Simulation summary

Compound & Space group & Functional & Result \\
\hline
KNiIrCl6 (potassium nickel iridium chloride) & P312, no. 149 & r2SCAN+U+rVV10 & Ni atomic magnetic moment μ(Ni) 1.68 μB; Cl atomic magnetic moment μ(Cl) 0.04 μB \\
YPtCrO6 (yttrium platinum chromium oxide) & P-31c, no. 163 & r2SCAN & Pt atomic magnetic moment μ(Pt) -0.15 μB; Cr atomic magnetic moment μ(Cr) 1.40 μB \\
YRu3Si2 (yttrium ruthenium silicide) & P6/mmm, no. 191 & r2SCAN & Y atomic magnetic moment μ(Y) -0.07 μB; Ru atomic magnetic moment μ(Ru) 0.34 μB \\
Li3CrU2S6 (lithium chromium uranium sulfide) & P-1, no. 2 & r2SCAN & Cr atomic magnetic moment μ(Cr) 3.45 μB; U atomic magnetic moment μ(U) 2.26 μB \\
BaLaBiFeO6 & Cm & r2SCAN+U & Bi atomic magnetic moment μ(Bi) -0.07 μB; Fe atomic magnetic moment μ(Fe) 3.87 μB \\
Zr3Ni6Si2 (zirconium nickel silicide) & Im-3m, no. 229 & r2SCAN & Ni atomic magnetic moment μ(Ni) 0.14 μB \\
Li5AmO6 (lithium americium oxide) & C2/m, no. 12 & r2SCAN & Am atomic magnetic moment μ(Am) 2.28 μB \\
FeAuTe4 (iron gold telluride) & C2/m, no. 12 & r2SCAN+rVV10 & Fe atomic magnetic moment μ(Fe) 2.84 μB \\
Ti2V2N3 (titanium vanadium nitride) & C2/m, no. 12 & r2SCAN & Ti atomic magnetic moment μ(Ti) -0.04 μB; V atomic magnetic moment μ(V) 0.26 μB \\
Ba2AgAl & R3m & r2SCAN+rVV10 & Al atomic magnetic moment μ(Al) -0.06 μB \\
CeCo2Si2 (cerium cobalt silicide) & I4/mmm, no. 139 & r2SCAN & Ce atomic magnetic moment μ(Ce) -0.69 μB; Co atomic magnetic moment μ(Co) 0.73 μB \\
Ba2PuPoO6 & C2/m, no. 12 & r2SCAN & Pu atomic magnetic moment μ(Pu) 3.57 μB \\
EuIr2GeSi & I4mm, no. 107 & r2SCAN & Eu atomic magnetic moment μ(Eu) 6.72 μB \\
Cs2KNpO4 & P2/m & r2SCAN & Np atomic magnetic moment μ(Np) 1.71 μB \\
intermetallic Ti6Ni5Rh & C2/m, no. 12 & r2SCAN & Rh atomic magnetic moment μ(Rh) -0.07 μB \\
Sr2YPtO6 & Fm-3m & r2SCAN & Pt atomic magnetic moment μ(Pt) 0.35 μB; O atomic magnetic moment μ(O) 0.09 μB \\